Task: estimate the r²SCAN+rVV10 result for Na4Sc3VTe8 (R-3m).
Answer: scandium electric field gradient (V_zz) -0.52 ×10²¹ V/m², (V_xx − V_yy)/V_zz at the Sc site 0.37, abs(C_Q) for Sc 2.77 MHz, Sc NQR frequency ν_NQR (highest line) 0.584 MHz, vanadium electric field gradient (V_zz) -3.44 ×10²¹ V/m² and (V_xx − V_yy)/V_zz at the V site 0.04

Q: What does r²SCAN give for β-NH4LiSO4 (Pna2_1)?
A: The lithium electric field gradient (V_zz) is 0.056 ×10²¹ V/m², the (V_xx − V_yy)/V_zz at the Li site is 0.36, the abs(C_Q) for Li is 0.054 MHz, the Li NQR frequency ν_NQR (highest line) is 0.028 MHz, the nitrogen electric field gradient (V_zz) is -0.76 ×10²¹ V/m² and the (V_xx − V_yy)/V_zz at the N site is 0.99.

Q: What does r²SCAN give for La2YAu3 (Cmmm)?
A: The lanthanum electric field gradient (V_zz) is -1.38 ×10²¹ V/m², the abs(C_Q) for La is 6.87 MHz, the La NQR frequency ν_NQR (highest line) is 1.46 MHz, the yttrium electric field gradient (V_zz) is -1.91 ×10²¹ V/m² and the (V_xx − V_yy)/V_zz at the Y site is 0.97.

Q: What does r²SCAN+U give for Ag6CuF8 (C2/m)?
A: The copper electric field gradient (V_zz) is -22.5 ×10²¹ V/m², the (V_xx − V_yy)/V_zz at the Cu site is 0.05, the abs(C_Q) for Cu is 120 MHz and the Cu NQR frequency ν_NQR (highest line) is 59.9 MHz.